Simulation summary

| Formula | Space group | System | Functional | Remark | Energy of cleavage [J m⁻²] |
|---|---|---|---|---|---|
| monoclinic ZrSnS4 | Cm, No. 8 | isolated sheet, 4-layer | r²SCAN+D3(BJ) | - | 0.32 |
| monoclinic RhGaSe3 | P21/m, No. 11 | isolated sheet, 2-layer | rVV10 | doubtful: differences from other cells or methods may come from unequal k-meshes, smearings or other settings | 0.40 |